DFT (r2SCAN) run on La4Ag3Au in Pm finished: La 5d contribution to N(E_F) in states per eV per La atom = 0.91, La 4f contribution to N(E_F) in states per eV per La atom = 0.10, Ag 4d contribution to N(E_F) in states per eV per Ag atom = 0.035, Au 5d contribution to N(E_F) in states per eV per Au atom = 0.052
DFT (r2SCAN) run on cubic Ni4RuTa in F-43m, Va_Ni^0 defect, periodic cell with 24 atoms finished: DOS within ~0.4 eV of E_F = 1.054 states/eV per atom, electron spin polarization in an energy window around E_F = -30.97 %, total spin moment per cell = 8.043 μB, maximum local spin moment = 0.691 μB
r²SCAN+rVV10 run on amorphous Si0.66Al0.14Ti0.12B0.08O1.89 (remark: a learned potential made the glass) finished: harmonic lattice specific heat C_V at 100 K = 0.263 J/(g K), harmonic lattice specific heat C_V at 150 K = 0.414 J/(g K), harmonic lattice specific heat C_V at 200 K = 0.541 J/(g K), harmonic lattice specific heat C_V at 250 K = 0.648 J/(g K), harmonic lattice specific heat C_V at 300 K = 0.737 J/(g K), harmonic lattice specific heat C_V at 400 K = 0.872 J/(g K)
r²SCAN+rVV10 run on orthorhombic CoPd2Rb2S4 in Fmmm finished: per-atom electron population of the occupied S(3p) states = 4.7, centre of gravity of the occupied S 3p states with respect to the top of the valence band = -3.70 eV
DFT (r2SCAN) run on tetragonal Al2CoFe2RhTi2 in P-4m2 finished: mean atomic volume = 12.5 Å³ per atom
r²SCAN+rVV10 run on CdI2-type SiS2 in P-3m1, at 600 K finished: median heat-carrier MFP = 12 nm, thermal-conductivity-weighted median phonon group velocity = 4.4 km s⁻¹, median relaxation time τ of the heat carriers = 2.3 ps
hybrid DFT (HSE06) run on trigonal Cl6MnPuTl in P-31c finished: size of the largest magnetic moment inside any plutonium atomic sphere = 4.71 μB, size of the largest magnetic moment inside any manganese atomic sphere = 4.50 μB
DFT (r2SCAN) run on triclinic Cs2Li2O4Si in P-1 finished: B_0 = 44 GPa